Ta0.25V0.75 (Im-3m), random alloy / DFT (r2SCAN) / ΔHf: 0.04 eV atom⁻¹
La3 Sb5 Zr1 (P6₃/mcm), (0001)-oriented surface, a half layer of ZrSb₂ termination above La₃Sb₃ / r2SCAN+rVV10 / Zr surface-atom displacement along the outward normal, referenced to the slab center: -0.22 Å / Sb surface-atom displacement along the outward normal, referenced to the slab center: -0.27 Å
Al1 W1 (Fd-3m), (111)-oriented surface, 10.8 Å film / DFT (PBEsol) / electron work function: 4.61 eV
Cd1 Cu2 Ge1 Se1 Te3 (Cm) / HSE06 with spin–orbit coupling / Seebeck coefficient along the most conductive principal axis at 300 K without doping: -56 uV/K / Seebeck coefficient along the most conductive principal axis at 600 K without doping: -133 uV/K / Seebeck coefficient along the most conductive principal axis at 900 K without doping: -119 uV/K / intrinsic S at T = 300 K along the principal axis with the second-largest σ: -393 uV/K / intrinsic S at T = 600 K along the principal axis with the second-largest σ: -166 uV/K / intrinsic S at T = 900 K along the principal axis with the second-largest σ: -93 uV/K
Ag2 Zn4 Zr3 (P-3m1) / DFT (r2SCAN) / ħω_p: 2.85 eV / rms Fermi velocity ⟨v_F²⟩^(1/2): 4.18 ×10⁵ m/s / bulk resistivity × electron mean free path: 26.9 ×10⁻¹⁶ Ω m² / plasma frequency along the direction where it is lowest: 2.83 eV / maximum Drude plasma frequency: 2.86 eV / resistivity–mean free path product along the best axis: 24.3 ×10⁻¹⁶ Ω m²
Mn5 Rh6 Sn1 (Immm) / DFT (r2SCAN) / Vzz at the Sn nucleus: -0.98 ×10²¹ V/m² / Sn quadrupolar asymmetry parameter ηQ: 0.36
F8 H2 Na1 Pd1 (P-1) / hybrid DFT (HSE06) / largest magnitude of the magnetisation integrated over one Pd-centred atomic sphere: 0.41 Bohr magnetons / largest magnitude of the magnetisation integrated over one F-centred atomic sphere: 0.17 Bohr magnetons
Ti3 Zr4 (P6₃/m) / DFT (r2SCAN) / Vzz at the Ti nucleus: -0.55 ×10²¹ V/m² / Ti quadrupolar asymmetry parameter ηQ: 0.90 / magnitude of CQ(Ti): 3.27 MHz / highest Ti NQR frequency: 0.640 MHz
Cd31 S8 Se24 Sn1 (Cm) / the study of doping limits (r2SCAN, against HSE06's band edges) / VBM-referenced Fermi energy at the hole-doping limit: -0.14 eV / E_CBM − E_pin for n-type doping: 0.03 eV
Ba2 Cu3 O2 Se2 (I4/mmm) / DFT (r2SCAN) / net spin moment: 0.00 μB per atom
Pd3Pt2Cu6 (R-3m) / DFT (r2SCAN) / free-carrier plasma energy without interband screening: 6.35 eV / minimum unscreened plasma energy over polarizations: 4.59 eV / plasmonic FOM (−Re ε/Im ε) at 633 nm: 0.75 / solar absorptivity of the opaque material: 28 % / T_lum (film thickness 10 nm): 27 % / bandwidth of hyperbolic dispersion: 0.00 eV
YbPd2Si2 (I4/mmm) / DFT (r2SCAN) / total ms (with SOC): 0.11 μB per formula unit
Ruddlesden-Popper Sr₂HfO₄ (I4/mmm), hafnium antisite on the strontium site, in the growth that favours it most / r2SCAN with HSE06 band edges (remark: further charges may be stable; The perfect crystal gains by a distortion that a defect or a carrier set off in another calculation, so it is probably unstable at 0 K, and these numbers are for the undistorted form; From another starting structure this defect rearranged the whole cell, so a lower form exists, its energies are upper limits, and its levels may be wrong) / formation energy at the VBM for charge state +2: -5.99 eV / formation energy at the VBM for charge state 0: 2.66 eV
C₁₅H₁₁Cl₂NOS (P-1) / hybrid DFT (HSE06) / calculated bandgap energy: 4.38 eV
MnCdZn2 (I4/mmm) / PBEsol+DMFT / largest local d moment surviving at long times in the paramagnet: 3.078 Bohr magnetons / largest instantaneous d-electron local moment: 3.257 Bohr magnetons
Fe1 Te8 Ti4 (C2/m) / r2SCAN+rVV10 / bulk modulus B: 46 GPa